DFT results

PET-MAD-S 1.6 (machine-learned potential) gives LiCNS (P63mc) a cell volume of 164.0 Å³ and a number of atoms in the cell of 8.

r2SCAN+SOC gives CsRbH2Te2 (Pm) a cell volume of 227.2 Å³, a number of formula units Z of 1 and a volume per atom of 37.86 Å³.

HSE06 hybrid DFT predicts that RbMgCuTe2 (I-4m2) has a cell volume of 305.2 Å³, a number of formula units Z of 2 and a volume per atom of 30.52 Å³.

PET-OMAD-S (machine-learned potential) gives HfTa3N4 (Pmmm) a cell volume of 85.17 Å³, a number of atoms in the cell of 8 and a volume per atom of 10.65 Å³.

DFT (PBE) predicts that NaCuO (P4/mmm) has a cell volume of 44.66 Å³, a number of atoms in the cell of 3 and a volume per atom of 14.89 Å³.

DFT-LDA gives TaNbS5 (I4mm) a cell volume (Z = 2) of 460.1 Å³.

HSE12 gives CdHgS2 (P3m1) a cell volume (8 atoms) of 204.8 Å³.

r2SCAN meta-GGA predicts that LaTeSe2O (P4/nmm) has a cell volume of 239.3 Å³ and a number of formula units Z of 2.

r2SCAN+rVV10 predicts that BaCa2Cl6 (P-31m) has a cell volume (9 atoms) of 278.8 Å³.

PET-MAD-S 1.6 (machine-learned potential) predicts that Hf3NbCN3 (Immm) has a cell volume (Z = 2) of 185.9 Å³ and a volume per atom of 11.62 Å³.

r2SCAN+rVV10 gives AgHg2CdInTeS4 (C2221) a cell volume of 1062 Å³ and a number of formula units Z of 4.

revPBE predicts that NiAs-type NiBi (P63/mmc) has a cell volume (4 atoms) of 81.08 Å³.